DFT results

r2SCAN gives Ga3Pd4Sr2Y in P-4m2 a V/N of 21.5 Å3/atom.
r2SCAN gives BeHgS2 in Cm a V/N of 19.3 Å3/atom.
r²SCAN+U predicts that BaCoO8Te2 in C2/m has a V/N of 16.3 Å3/atom.
r²SCAN+rVV10 predicts that Bi2OS2 in P4/nmm has a V/N of 21.7 Å3/atom.